First-principles data

compound, symmetry, theory, H₂ removal energy averaged over the entire H₂ content [eV per molecule], relative mass loss Δm/m0 on full H₂ removal [%]
Ba1 Cr1 H6 Na1, "F4̄3m, cubic", DFT-r2SCAN, 1.15, 2.77